crystal  space group  theory  result
NiAs-type titanium monoselenide  -  r2SCAN meta-GGA  conventional cell volume 72.24 Å³; number of atoms in the cell 4
Co$_{3}$VTa$_{2}$  R-3m  DFT (PBE)  volume of the conventional unit cell (hexagonal axes, 18 atoms) 237.8 Å³; volume per atom 13.21 Å³
Ag2ZnPbS4  I-4  HSE06 hybrid DFT  conventional cell volume (Z = 2) 383.4 Å³
ZnMgO$_{2}$  Pmmn  rigid-ion Morse (force field)  cell volume V 74.30 Å³; number of formula units Z 2
TiZr$_{4}$ScSi$_{4}$  P4/m  DFT (PBEsol)  cell volume V (10 atoms) 177.6 Å³
MnP$_{4}$ (manganese tetraphosphide)  C2/c  r2SCAN+rVV10  unit-cell volume (Z = 4) 296.6 Å³
BaScO2(OH)  Pm  r2SCAN meta-GGA  unit cell volume 75.78 Å³; number of atoms in the cell 6; volume per atom 12.63 Å³
WZr  Fd-3m  r2SCAN meta-GGA  conventional cell volume (Z = 8) 294.4 Å³
Sn$_{13}$C  I-4m2  r2SCAN meta-GGA  conventional cell volume 901.6 Å³; number of formula units Z 2
Mo$_{3}$Ni$_{2}$O$_{8}$  P6$_{3}$mc  r2SCAN+U  unit cell volume 283.9 Å³; number of formula units Z 2
HgCd$_{3}$Te$_{4}$  P3m1  r2SCAN meta-GGA  volume of the unit cell 282.8 Å³; number of formula units Z 1
SnS (tin(II) sulfide)  Pnma  DFT (PBE)  unit-cell volume 207.6 Å³; number of atoms in the cell 8; volume per atom 25.94 Å³
V6PtPd  Pm-3  MACE-MPA-0 (machine-learned potential)  volume of the conventional unit cell (8 atoms) 110.8 Å³
Ru$_{3}$W  Pm-3m  MACE-MPA-0 (machine-learned potential)  unit cell volume (Z = 1) 58.33 Å³
Ga$_{2}$Fe  Fddd  HSE06 hybrid DFT  unit cell volume 305.6 Å³; number of atoms in the cell 24
Ti$_{4}$VZr$_{3}$Si$_{8}$  Pmm2  revPBE  cell volume V 259.8 Å³; number of formula units Z 1